- PtNbMoS6 in P3m1: rev-vdW-DF2 E_f -0.77 eV/atom
- trigonal potassium thallium oxide KTl5O3 in P31m, #157: HSE06 with spin-orbit coupling where it matters electron effective mass 0.26 mₑ